Computed values

Crystal & Space group & Case & Theory & Result \\
\hline
AuScAs2O7 & C2 & - & DFT (r2SCAN) & electrons per atom (filled shells, Au 5d) 9.7; band centre from the valence band top (filled shells, Au 5d) -1.26 eV; electrons per atom (filled shells, Sc 3d) 1.1; band centre from the valence band top (filled shells, Sc 3d) -4.59 eV; electrons per atom (filled shells, As 4s) 0.5; band centre from the valence band top (filled shells, As 4s) -10.23 eV \\
Mg$_{2}$Ir$_{5}$SnB$_{2}$ & No. 127 & - & DFT (r2SCAN) & colour CIELAB (L*) 75; colour CIELAB (a*) -4; colour CIELAB (b*) 2; colour CIELAB (C*) 5 \\
Au$_{2}$ZnSn$_{2}$ & No. 11 & - & DFT (r2SCAN) & unscreened plasma energy of free electrons 6.71 eV; least unscreened plasma energy over polarisations 5.94 eV; lowest plasmon 11.80 eV; plasmonic quality −ε1/ε2 at 633 nm 1.4; sunlight absorbed by an opaque piece 19 %; daylight through a 10 nm film 20 % \\
C$_{26}$H$_{32}$N$_{2}$O$_{8}$ & No. 2 & - & r2SCAN+rVV10 & bulk modulus 13 GPa \\
Pt$_{2}$Ni$_{2}$CuRu$_{3}$ & No. 69 & biaxial ε$_{∥}$ = -1%, (001) plane & DFT (PBEsol) & lattice constant a 7.227 Å; lattice constant b 7.306 Å; lattice constant c 7.751 Å; density 14.19 g/cm³; mean distance to the nearest neighbour 2.569 Å; shortest distance from Ru to its first shell of neighbours 2.569 Å \\
CsCl-type NiGa (111) surface & - & top layer a half-occupied layer of Ni, then Ga & DFT (r2SCAN) & work function 4.64 eV \\
HfZrGe2O8 & Pm & neutral H interstitial, 24-atom cell, from the pure elements & DFT (r2SCAN) & formation energy 1.46 eV \\
CeSe₂I₂ & C2/m, no. 12 & - & r2SCAN+rVV10 shifted to the HSE06 gap & refractive index at long wavelengths 2.55; electronic permittivity 6.49; refractive index at 589 nm 2.76; birefringence at long wavelengths 0.203; birefringence at 589 nm 1.025; onset of direct absorption at 1 per μm 1.64 eV \\
VW$_{14}$Mo & No. 65 & - & DFT (r2SCAN) & field gradient Vzz (V) -0.01 ×10²¹ V/m² \\
BiSnSbO$_{6}$ & No. 149 & - & DFT (r2SCAN) & volume 13.7 Å³/atom \\
InTaNi$_{2}$ & No. 123 & - & PET-OMat-S (machine-learned potential) & lowest optical phonon at the zone centre (negative if imaginary) 83.99 cm⁻¹ \\
SC16 gallium(III) arsenide & No. 205 & biaxial ε$_{∥}$ = +2.4%, (001) plane & hybrid DFT (HSE06) & energy relative to the unstrained cell 10.66 meV/atom; mean in-plane stress, positive in tension 3.280 GPa \\
CoPtF$_{6}$ (0001) surface & No. 148 & top layer a half-occupied layer of Co, then 3 F & r2SCAN+U & surface energy 0.79 J/m2 \\
rhombohedral AgScO$_{2}$(0001)/rhombohedral MgPSe$_{3}$(0001) & - & - & r2SCAN+rVV10 & work of separation 0.82 J/m²; shortest distance across 2.47 Å; interface dipole -0.04 eV \\
Ag$_{2}$Ti$_{2}$P$_{2}$S$_{11}$ (101) surface & No. 62 & top layer 2 S, then AgS$_{3}$, from the bulk band edges & r2SCAN+rVV10 & surface electron affinity 4.95 eV \\
Cu2Au5Zn5 & C2/m & - & DFT (r2SCAN) & plasma frequency 7.46 eV; rms Fermi velocity 11.4 ×10⁵ m/s; resistivity times mean free path 10.4 ×10⁻¹⁶ Ω m²; lowest plasma frequency 7.06 eV; highest plasma frequency 7.67 eV; resistivity times mean free path along best axis 9.70 ×10⁻¹⁶ Ω m² \\
Mo2IrAg2Pt3 & Pmm2 & - & DFT (r2SCAN) & lattice constant a 2.754 Å; lattice constant b 4.553 Å; lattice constant c 9.859 Å; density 15.92 g/cm³; mean distance to the nearest neighbour 2.754 Å; shortest distance from Pt to its first shell of neighbours 2.754 Å \\
FeCoRh4Ga2 & P4/mmm & - & DFT (r2SCAN) & permittivity at 633 nm (ε1) 6.0; permittivity at 633 nm (ε2) 24 \\
Zr$_{5}$Mo & No. 12 & - & DFT (r2SCAN) & volume 21.7 Å³/atom \\
ScMn$_{6}$Sn$_{7}$ & No. 8 & - & DFT (r2SCAN) & density 7.13 g/cm³; cohesive energy 3.36 eV/atom; states at Fermi level 0.616 per eV per atom \\
chalcopyrite silver indium diselenide & No. 122 & biaxial ε$_{∥}$ = +1%, (110) plane & LAK & energy relative to the unstrained cell 1.206 meV/atom; mean in-plane stress, positive in tension 0.718 GPa \\
Pd$_{3}$Au$_{2}$Ga & No. 65 & - & DFT (r2SCAN) & states at Fermi level with spin-orbit coupling 0.26 per eV per atom \\
Co2Zn & P-3m1 & - & DFT (r2SCAN) & magnetic moment 0.00 μB/atom \\
ordered ScSb$_{0.25}$As$_{0.75}$ & No. 65 & - & hybrid DFT (HSE06) & calculated band gap with spin-orbit coupling 0.00 eV \\